Task: estimate the r²SCAN result for KOsBeH₇ (C222₁, orthorhombic).
Answer: total spin moment 0.00 μB/formula unit

Task: estimate the r²SCAN result for Ba₂₁Ge₂O₅ (Fd3̄m, cubic).
Answer: total spin moment 0.00 μB/formula unit

Q: What does r2SCAN+rVV10 give for NaBiTiO₄ (P2/c, monoclinic)?
A: The total spin moment is 0.00 μB/formula unit.

Task: estimate the r²SCAN result for CeTh₃N₄ (Cmmm, orthorhombic).
Answer: total spin moment 0.00 μB/formula unit

Task: estimate the r2SCAN+rVV10 result for La₅Te₅S₂ (C2/m, monoclinic).
Answer: total spin moment 0.00 μB/formula unit

Q: What does r2SCAN+rVV10 give for K2Ti5O8N2 (Cm)?
A: The total spin moment is 0.00 μB/formula unit.

Q: What does r2SCAN+rVV10 give for NaLiBe₂F₆ (I4̄2d, tetragonal)?
A: The total spin moment is 0.00 μB/formula unit.

Q: What does r²SCAN give for TaPtTl (F4̄3m, cubic)?
A: The total spin moment is 0.00 μB/formula unit.

Task: estimate the r2SCAN+rVV10 result for Ti₂MnNiGe₂ (P2₁/m, monoclinic).
Answer: total spin moment 0.00 μB/formula unit

Q: What does r²SCAN give for SmNiBN (P4/nmm, tetragonal) (remark: 4f moments left out)?
A: The total spin moment is 0.00 μB/formula unit.

Q: What does r²SCAN give for Ag7AlF12 (P-1)?
A: The total spin moment is 0.00 μB/formula unit.

Q: What does HSE give for Zr2CoS4 (Cm)?
A: The total spin moment is 1.02 μB/formula unit.